PBE run on trigonal Ba2Ru(0001) in P-3m1, #164 finished: surface energy = 0.07 J/m2
MACE-MPA-0 (machine-learned potential) run on hexagonal TaSiC2(11-20) in P63mc, #186, 8.0 Å film finished: surface energy = 1.69 J/m2
r²SCAN+rVV10 run on triclinic Lu2HgS4(001) in P-1, #2 finished: surface energy = 0.21 J/m2
SevenNet-0 (machine-learned potential) run on monoclinic ordered PbSe0.4Te0.6(010) in C2/m, #12, 9.5 Å film finished: surface energy = 0.15 J/m2
r²SCAN run on tetragonal Ir3Ga(213) in I4/mmm, #139 finished: surface energy = 2.14 J/m2
r²SCAN run on tetragonal SrMg6Cd2(112) in P4/mmm, #123 finished: surface energy = 0.65 J/m2
r²SCAN run on L21 Ni2ZrGa(331), no spin finished: surface energy = 1.88 J/m2
r²SCAN run on monoclinic TlHf2ZrS6(001) in Cm, #8, another cut finished: surface energy = 0.14 J/m2
r²SCAN run on ScOF in Pca21, (111) surface finished: surface energy = 1.07 J/m2
PBEsol run on trigonal C2Si(11-20) in P3m1, #156, 5.9 Å film finished: surface energy = 1.59 J/m2
PBE run on Ni3Ga2Sn2 in C2/m, (001) surface, 9.8 Å film finished: surface energy = 0.78 J/m2
PBE+D3(BJ) run on beta-germanium nitride(0001) in P63/m, #176, 6.2 Å film (remark: doubtful: it includes the strain energy of another functional's geometry) finished: surface energy = 2.16 J/m2
r²SCAN+rVV10 run on marcasite iron ditelluride(110) in Pnnm, #58, no spin (remark: may be polar) finished: surface energy = 1.22 J/m2
r²SCAN run on tetragonal Pd4P(103) in P-421c, #114 finished: surface energy = 1.51 J/m2
r²SCAN run on orthorhombic CaAu12Pb3Bi2(011) in Imm2, #44 finished: surface energy = 0.60 J/m2
r²SCAN run on orthorhombic Ba2PdO3(001) in Immm, #71 finished: surface energy = 0.50 J/m2
WC run on monoclinic Ba2LaNbO6(010) in C2/m, #12, 6.1 Å film (remark: doubtful: it includes the strain energy of another functional's geometry) finished: surface energy = 0.98 J/m2
PET-OMat-S (machine-learned potential) run on orthorhombic nickel diantimonide(100) in Pnnm, #58, 13.1 Å film finished: surface energy = 0.97 J/m2
rigid-ion Morse (force field) run on NiO in Fm-3m, (110) surface, 5.8 Å film (remark: not the ground state) finished: surface energy = 2.05 J/m2
MACE-MPA-0 (machine-learned potential) run on orthorhombic NbWMo(100) in Fmm2, #42, 7.9 Å film finished: surface energy = 3.18 J/m2
PET-OMAD-S (machine-learned potential) run on B2NP in R3m, (11-20) surface, 7.2 Å film finished: surface energy = 0.81 J/m2
PBEsol run on AlGaMgO4 in R3m, (11-20) surface, 7.9 Å film finished: surface energy = 1.03 J/m2
PET-OMat-S (machine-learned potential) run on FeB-type YPt in Pnma, (001) surface, 11.0 Å film finished: surface energy = 1.23 J/m2
Buckingham (force field) run on TiO2 in Pnma, (010) surface, 5.7 Å film finished: surface energy = 0.71 J/m2; vs expt.: TiO2 (rutile, P42/mnm): mean surface energy 2.2 J/m² (anhydrous surface)